Ta4CoZn (P4/mcc); r2SCAN meta-GGA; permittivity at 633 nm (ε1) 0.25; permittivity at 633 nm (ε2) 27
TaAu2 (P6/mmm, hexagonal); DFT-LDA; calculated band gap 0.00 eV
CsNaV2Cl8 (R-3); r²SCAN+U+rVV10; volume 28.1 Å³/atom
NiNb2O6 (C2/m); PBEsol+U; calculated band gap 3.05 eV; vs experiment: NiNb2O6 (columbite-type orthorhombic, Pbcn): band gap 2.2 eV
BiInSb2Se6 (Cm, monoclinic), freestanding sheet, 1L nanosheet; HSE06+D3; cleavage energy 0.23 J/m2
BaTeSe3 (Pnma); r²SCAN+rVV10 shifted to the HSE06 gap; calculated onset above band gap 0.41 eV; onset of direct absorption at 10 per μm 2.48 eV; direct absorption at 589 nm 0.14 per μm; efficiency of an ideal solar cell 0.5 μm thick by direct absorption 14.3 %
AgBi3Te5 (C2/m, monoclinic); r²SCAN+rVV10; mean Bader charge (Ag) 0.22 e; mean Bader charge (Bi) 0.77 e; mean Bader charge (Te) -0.51 e
ZrTi3Mn2 (P4/mmm, tetragonal); r2SCAN meta-GGA; absorption of a small sphere in water (400 to 700 nm) 11 μm²/μm³; absorption of a small sphere in water (700 to 1350 nm) 4.6 μm²/μm³